According to r2SCAN+rVV10, In3PtPd2Ti3 (space group P-62m) has a unit cell volume of 156.3 Å³ and a number of formula units Z of 1. At the r2SCAN+D3(BJ) level, Cd4SnSe5 (space group Imm2) shows a unit cell volume (20 atoms) of 600.9 Å³. According to r2SCAN meta-GGA, Gd (space group Fm-3m) has a unit cell volume (4 atoms) of 139.3 Å³. At the PET-MAD-S 1.6 (machine-learned potential) level, Cs2RbIn9 (space group I-4m2) shows a unit cell volume (24 atoms) of 838.0 Å³ and a volume per atom of 34.92 Å³. At the GGA-PBEsol level, RhRuZrSc (space group P4mm) shows a unit cell volume (4 atoms) of 66.30 Å³. At the r2SCAN meta-GGA level, Al5Ba3 (space group P6_3/mmc) shows a unit cell volume of 469.4 Å³ and a number of atoms in the cell of 16. According to GGA-PBEsol, Mg2Fe10As3P (space group C2) has a unit cell volume of 404.4 Å³, a number of formula units Z of 2 and a volume per atom of 12.64 Å³. According to r2SCAN meta-GGA, trigonal V6C5 has a unit cell volume (33 atoms) of 320.1 Å³.